First-principles data

Formula	Space group	System	Method	Remark	Result
YScO3	P63cm	Zr on Sc's site	r2SCAN with HSE06 band edges	-	emission FWHM at 300 K for hole capture in charge state 0 0.68 eV
In4(P2S6)3	P21/c	on the r2SCAN+rVV10 structure	r2SCAN+rVV10 with independent particles and HSE06's gap, where absorption reaches 1 per μm	by direct transitions alone, 0.58 eV above the indirect gap	calculated optical bandgap 3.12 eV
CoNi₁₅	P4/mmm, No. 123	-	r²SCAN	metallic, and in good metals electrons carry most of the heat	ratio of bulk to shear moduli (K/G) 1.99; speed of sound (longitudinal) 6.26 km s⁻¹; S-wave velocity VS 3.43 km s⁻¹; mean acoustic wave velocity 3.83 km s⁻¹; Debye characteristic temperature 519 K; κ_min 1.5 W m⁻¹ K⁻¹
NaNbO3	Pmc21	-	r²SCAN	-	niobium 4d occupation number per atom 2.5; band center ε_4d − E_VBM of occupied Nb states -3.50 eV; oxygen 2p occupation number per atom 4.9; band center ε_2p − E_VBM of occupied O states -2.06 eV
BaFeN₃	Cmcm, No. 63	-	r²SCAN	-	atomic volume 15.2 Å3/atom
Bi₂MnSnO₆	R3, No. 146	at 300 K	r2SCAN+U	-	upper cut-off frequency enclosing 50% of the integrated spectral thermal conductivity κ(ω) 40 cm⁻¹; upper cut-off frequency enclosing 90% of the integrated spectral thermal conductivity κ(ω) 106 cm⁻¹
YPdGa2	Cmcm	-	r²SCAN	-	electrical resistivity at 300 K 23.0 micro-ohm cm
LiAu3Sn4	P63mc	-	r²SCAN	-	formation energy per atom -0.25 eV/atom
Rh₄SnAs₃	Imm2, No. 44	-	r²SCAN	-	unscreened intraband plasma energy 3.16 eV; smallest principal Drude plasma energy ħω_p 2.90 eV; lowest plasmon energy 20.14 eV; αs (opaque sample) 47 %; visible light transmittance of a 10 nm film 24 %; hyperbolic bandwidth 0.00 eV
SrCu2O2	I41/amd	+1.6% uniaxial strain along [110]	r²SCAN	-	energy difference ΔE with respect to the unstrained lattice 0.679 meV/atom; tension-positive uniaxial stress 0.926 GPa
Pd₉Cu₂Zn	P4/mmm, No. 123	-	r²SCAN	-	net magnetization 0.00 μB per atom
WFePt₆	P4/mmm, No. 123	-	GGA-PBEsol	-	density of states within about 0.4 eV of the Fermi energy 0.935 states/eV per atom; Voigt–Reuss–Hill shear modulus 110.6 GPa; Hill Young's modulus EH 293.2 GPa; Γ-point frequency of the computational cell's topmost phonon branch 191.9 cm⁻¹; largest atomic spin magnetic moment 3.182 μ_B; ν_VRH 0.326
Y₄InSnC₂	P6̄m2, No. 187	-	r²SCAN	-	Vzz at the C nucleus 0.51 ×10²¹ V/m²; quadrupole asymmetry parameter for carbon 0.00
Ag₃BO₃	R3̄c, No. 167	vacant B site (Va_B)	HSE	further charges may be stable	(0/-) thermodynamic transition level above the valence band edge 1.37 eV; (0/-) thermodynamic transition level below the conduction band edge 0.85 eV
Sr₆RhPd	Amm2, No. 38	-	r2SCAN+rVV10	-	44 component of the elastic stiffness tensor in Voigt notation 13.9 GPa; 55 component of the elastic stiffness tensor in Voigt notation 8.6 GPa; 66 component of the elastic stiffness tensor in Voigt notation 14.6 GPa
VCo₂Si₃	R3m, No. 160	-	GGA-PBEsol	-	atomic volume 12.8 Å3/atom